Crystal  Space group  Method  Result
LaRhZn  P6̄2m  r2SCAN meta-GGA  DOS at the Fermi level 0.45 per eV per atom
Pt2IrCu3  P4/mmm  DFT-LDA  density of states within about 0.2 eV of the Fermi energy 1.222 states/eV per atom